Simulation summary

Compound & Space group & Functional & Remark & Total spin moment [μB/formula unit] \\
\hline
Co$_2$BaGeO$_6$ & Pbcm, orthorhombic & r2SCAN+U & - & 0.00 \\
delta-AlK$_3$F$_6$ & - & r2SCAN+rVV10 & - & 0.00 \\
TlF3 & Pnma & r2SCAN+rVV10 & - & 0.00 \\
DyHg2Sn & P4/mmm & r²SCAN & 4f moments left out & 0.00 \\
PdNi$_3$ & I4/mmm, tetragonal & r²SCAN & - & 2.69 \\
CoRe$_2$W & Cmcm, orthorhombic & r²SCAN & the magnetic order is undecided & 0.94 \\
Bi2FePdO6 & Pc & r2SCAN+U+rVV10 & - & 0.00 \\
CoGeO$_2$ & Cm, monoclinic & r2SCAN+rVV10 & not the ground state & 0.00 \\